Computed values

Compound & Space group & Case & Theory & Result \\
\hline
Ba-Rh-Ag compound Ba4RhAg2 & C2/m & - & r2SCAN & Drude plasma frequency 2.21 eV; root-mean-square Fermi velocity 3.65 ×10⁵ m/s; λ × ρ0 39.2 ×10⁻¹⁶ Ω m²; lowest plasma frequency ωp 1.78 eV; largest principal value of ωp 2.41 eV; ρλ product along the best axis 32.3 ×10⁻¹⁶ Ω m² \\
magnesium nickel oxide MgNi2O4 & I41/amd & - & HSE06 & largest sphere-integrated Ni moment magnitude 0.88 Bohr magnetons \\
Na2CN2 & C2/m & - & r2SCAN & bulk modulus K 48 GPa \\
Fe2GeO4 & I41/a & at 600 K & r²SCAN+U & median mean free path of heat carriers 18 nm; thermal-conductivity-weighted median phonon group velocity 3.4 km s⁻¹; median τ of heat-carrying phonons 5.1 ps \\
Ba2CuPdSn6 & Amm2 & - & r2SCAN & E_f -0.55 eV atom⁻¹ \\
cesium sodium antimonide CsNaSb & I4/mmm & - & PBEsol & mean density of states in a window of roughly ±0.2 eV centred on EF 0.151 states/eV per atom; polycrystalline shear modulus in the Voigt-Reuss-Hill approximation 6.95 GPa; Young's modulus (Voigt–Reuss–Hill average) 17.96 GPa; c11 34.57 GPa; c12 1.07 GPa; c13 6.14 GPa \\
YGa2Sn2 & Cmcm & - & r2SCAN & hyperbolic bandwidth 0.00 eV; absorptive part ε2 of the interband dielectric function averaged from 800 to 2500 nm 78 \\
PtHBr & Ama2 & - & r²SCAN+rVV10 & main component Vzz of the EFG tensor at H -0.77 ×10²¹ V/m²; EFG asymmetry (H) 0.48; absolute value of the nuclear quadrupole coupling constant of hydrogen 0.053 MHz; highest-frequency H NQR line 0.046 MHz; main component Vzz of the EFG tensor at Br -37.2 ×10²¹ V/m²; EFG asymmetry (Br) 0.40 \\
AlInBP3 & Imm2 & - & EV93 & mh* (harmonic average over directions) 0.300 m0 \\
lithium zinc actinium fluoride LiZnAcF6 & P312 & - & r²SCAN shifted to the HSE06 gap & optical absorption edge at 1 μm⁻¹ (direct transitions only) 8.92 eV; computed excess of the optical onset over the energy gap 1.18 eV; optical absorption edge at 10 μm⁻¹ (direct transitions only) 9.44 eV; optical absorption coefficient for vertical transitions at a wavelength of 589 nm 0.00 per μm; theoretical maximum power conversion efficiency of a 0.5 μm thick solar cell from direct absorption 0.0 % \\
barium aluminum phosphide Ba3Al2P4 & Pnma & - & r²SCAN+rVV10 & average phonon frequency of the Ba atoms 82 1/cm; average phonon frequency of the Al atoms 288 1/cm; average phonon frequency of the P atoms 235 1/cm \\
CuYb2Ge4O12 & P-1 & at 600 K & r2SCAN & lattice thermal conductivity 2.3 W m-1 K-1; κL (isotopically pure) 2.3 W m-1 K-1; phonon thermal conductivity κph in grains of size 100 nm 1.9 W m-1 K-1; phonon thermal diffusivity 0.77 mm²/s; volumetric heat capacity at constant volume 2.92 MJ/(m³ K); heat-capacity-weighted mean anharmonic linewidth relative to frequency (%) 4.4 \\
Y2GeRuO8 & C2 & - & r²SCAN and HSE06 & frequency of the strongest IR mode 641 1/cm; highest infrared intensity among the vibrational modes 1635 km/mol; summed IR intensity ΣI_IR 11611 km/mol; highest longitudinal-optic (LO) polar mode frequency 824 1/cm \\
yttrium ruthenium phosphide YRu2P2 & Fmmm & - & PBEsol & mean density of states in a window of roughly ±0.4 eV centred on EF 0.381 states/eV per atom; maximum zone-centre phonon frequency ω_max of the modelled cell 435.6 1/cm \\
magnesium gallium oxide MgGa2O4 & R3m & - & r2SCAN & powder SHG coefficient 1.11 pm/V; maximum SHG coefficient d for parallel pump and harmonic polarizations 1.58 pm/V; Miller's rule coefficient Δ 0.066 pm/V \\
V-Mo-Mn compound V6Mo2Mn & C2/m & - & r2SCAN & average net Bader charge per V atom 0.38 e; average net Bader charge per Mo atom -0.85 e; average net Bader charge per Mn atom -0.56 e \\